First-principles data

With r2SCAN+U and HSE06, we obtain for MnH2P2O7 (manganese dihydrogen pyrophosphate) in C2/c a highest LO frequency of the IR-active modes of 2963 cm⁻¹.
With DFT-r2SCAN, we obtain for HfO$_2$ in No. 61 a highest LO frequency of the IR-active modes of 797 cm⁻¹.
With r2SCAN and r2SCAN+rVV10, we obtain for AgMgGaSe$_3$ in No. 8 a highest LO frequency of the IR-active modes of 333 cm⁻¹.
With DFT-r2SCAN, we obtain for cubic Na3PSe4 in I-43m a highest LO frequency of the IR-active modes of 429 cm⁻¹.
Calculations on DyMoO4Br in P-1 with DFT-r2SCAN yield a highest LO frequency of the IR-active modes of 980 cm⁻¹.
Calculations on B1 KBr with r2SCAN and r2SCAN+rVV10 yield a highest LO frequency of the IR-active modes of 169 cm⁻¹. Measurements on KBr (Fm-3m) find a zone-centre LO phonon of 165 cm⁻¹ (infrared reflectivity oscillator fit).
Calculations on Y3AgO6 in P-1 with DFT-r2SCAN yield a highest LO frequency of the IR-active modes of 655 cm⁻¹.
With DFT-r2SCAN, we obtain for Cd$_4$BeS$_5$ in No. 82 a highest LO frequency of the IR-active modes of 507 cm⁻¹.
Calculations on Bi4Sb2S9 in C2/c with r2SCAN and r2SCAN+rVV10 yield a highest LO frequency of the IR-active modes of 315 cm⁻¹.
Calculations on NaHF$_2$ in No. 58 with DFT-r2SCAN yield a highest LO frequency of the IR-active modes of 1966 cm⁻¹.
Calculations on Zn$_2$NF in No. 122 with DFT-r2SCAN yield a highest LO frequency of the IR-active modes of 750 cm⁻¹.
With DFT-r2SCAN, we obtain for sperrylite (PtAs$_2$) a highest LO frequency of the IR-active modes of 253 cm⁻¹.
Calculations on NaMg$_2$V$_3$O$_{10}$ in No. 2 with DFT-r2SCAN yield a highest LO frequency of the IR-active modes of 1033 cm⁻¹.
With DFT-r2SCAN, we obtain for Ca$_3$Be$_2$(HPO$_4$)$_2$(PO$_4$)$_2$·4H$_2$O in No. 2 a highest LO frequency of the IR-active modes of 3514 cm⁻¹.
Calculations on FeSiP3O11 in R-3c with r2SCAN+U and HSE06 yield a highest LO frequency of the IR-active modes of 1331 cm⁻¹.
Calculations on AgBi$_2$F$_8$ in No. 12 with r2SCAN and HSE06 yield a highest LO frequency of the IR-active modes of 449 cm⁻¹.
Calculations on Zn$_2$TiON$_2$ in No. 36 with DFT-r2SCAN yield a highest LO frequency of the IR-active modes of 846 cm⁻¹.
With DFT-r2SCAN, we obtain for MgSn(PO$_4$)$_2$ in No. 12 a highest LO frequency of the IR-active modes of 1283 cm⁻¹.
With DFT-r2SCAN, we obtain for ScAlO$_3$ in No. 11 a highest LO frequency of the IR-active modes of 905 cm⁻¹.
With r2SCAN+rVV10 and HSE06, we obtain for C8H8Cl2CoN2S2 in C2/c a highest LO frequency of the IR-active modes of 3489 cm⁻¹.
Calculations on alpha-UO$_2$(OH)$_2$ with r2SCAN and r2SCAN+rVV10 yield a highest LO frequency of the IR-active modes of 3561 cm⁻¹.
With r2SCAN+U+rVV10 and HSE06, we obtain for Cs$_2$MnBr$_4$ in No. 62 a highest LO frequency of the IR-active modes of 254 cm⁻¹.
Calculations on Th$_3$P$_4$ in No. 220 with DFT-r2SCAN yield a highest LO frequency of the IR-active modes of 292 cm⁻¹.
With r2SCAN and r2SCAN+rVV10, we obtain for Sr$_2$SiTe$_2$Se$_2$ in No. 11 a highest LO frequency of the IR-active modes of 419 cm⁻¹.
With DFT-r2SCAN, we obtain for CaBi$_2$O$_4$ in No. 12 a highest LO frequency of the IR-active modes of 576 cm⁻¹.
With DFT-r2SCAN, we obtain for Ca(AsF$_6$)$_2$ in No. 122 a highest LO frequency of the IR-active modes of 773 cm⁻¹.
Calculations on Hf$_2$N$_2$S in No. 164 with DFT-r2SCAN yield a highest LO frequency of the IR-active modes of 696 cm⁻¹.
With r2SCAN+U and HSE06, we obtain for NaVSi2O6 in C2/c a highest LO frequency of the IR-active modes of 1165 cm⁻¹.
With DFT-r2SCAN, we obtain for BaNdGaO$_4$ in No. 19 a highest LO frequency of the IR-active modes of 709 cm⁻¹.
Calculations on GaSnMoO$_6$ in No. 102 with r2SCAN+U and HSE06 yield a highest LO frequency of the IR-active modes of 789 cm⁻¹.
Calculations on CaSiN$_2$ in No. 122 with DFT-r2SCAN yield a highest LO frequency of the IR-active modes of 1020 cm⁻¹.
Calculations on MgHg$_2$CdS$_4$ in No. 121 with r2SCAN and r2SCAN+rVV10 yield a highest LO frequency of the IR-active modes of 365 cm⁻¹.